Within GGA-PBEsol, PbGe5Si2 (space group Pmm2) is found to have a lowest zone-center optical phonon frequency (negative if imaginary) of 45.41 cm⁻¹. Li4RhO4 (space group P-1) was studied in r²SCAN, where its electron mass 10° off the a-axis equals 1.1 m_e, its electron mass 18° off the [10−1] direction equals 2.8 m_e and its me* at 17° from the (010) plane normal equals 10 m_e. triclinic USnBr6 (space group No. 2) was studied in HSE, where its calculated energy band gap equals 2.6 eV. monoclinic Ca4Hf4O11 (space group No. 6) was studied in r²SCAN, where its n for E ∥ (θ = 44° from z, φ = 0° from x) equals 2.228, its refractive index for light polarized along the b axis equals 2.298 and its n for E ∥ (θ = 46° from z, φ = 180° from x) equals 2.309. Within r2SCAN+SOC, defect chalcopyrite zinc aluminum telluride is found to have a valence-band ΔSO of 0.81 eV, a valence-band spin-splitting energy of 0.00 meV, a magnitude of the conduction-band spin splitting of 4 meV and a spin-splitting coefficient αCB of 0.19 eV Å. AgRhS2 (space group P63/mmc) was studied in r²SCAN, where its mn* parallel to the (001) plane equals 0.35 m_e and its me* along c equals 0.28 m_e. Within r2SCAN+rVV10, hexagonal GaN(10-10) on a tetragonal Mg2NF(101) substrate is found to have a W_sep of 1.66 J/m², a minimum atom–atom distance between film and substrate of 2.03 Å and an interfacial dipole energy of 2.41 eV. tetragonal CaPt3P (space group No. 99) was studied in PET-MAD-S 1.6 (machine-learned potential) (remark: without LO-TO splitting), where its highest-frequency Γ mode without LO–TO splitting equals 431 cm⁻¹. Within r2SCAN shifted to the HSE06 gap, cubic WFeSi (space group No. 216) is found to have a refractive index in the long-wavelength limit of 4.77, an electronic part of the relative permittivity (εel) of 22.7, an optical constant n at 589 nm of 6.23, an absorption threshold for vertical transitions at α = 1 μm⁻¹ of 1.45 eV, a calculated absorption onset relative to the band gap of 0.86 eV and an absorption threshold for vertical transitions at α = 10 μm⁻¹ of 1.82 eV. Within SevenNet-l3i5 (machine-learned potential), the (110) surface of Hf3Zr2N4 (space group C2/m) (6.0 Å film) is found to have a surface energy per unit area of 1.9 J/m². A neutral Ge vacancy in MnP-type PdGe (space group Pnma) (Ge-rich) was studied in r²SCAN, where its formation energy equals 1.1 eV. C23H12F3NO6S4 (space group P-1) was studied in RS-DDH, where its calculated energy band gap equals 2.7 eV. a (10-10)-oriented hexagonal Mn5FeGe3 surface (space group No. 193) was studied in r²SCAN, where its workfunction equals 4.4 eV. Within PET-OMat-S (machine-learned potential), hexagonal TiNiAl (space group No. 194) is found to have a volume per atom of 14 A^3/atom. tetragonal Si3Ge(112) [diamond structure (110)] on a rhombohedral Sb2Te3(0001) substrate was studied in r2SCAN+rVV10, where its W_sep equals 0.61 J/m², its minimum atom–atom distance between film and substrate equals 2.56 Å and its interfacial dipole energy equals 0.33 eV. Within GGA-PBEsol, cubic ordered TaW0.5Mo0.5 (space group No. 225) is found to have a volume per atom of 16 A^3/atom.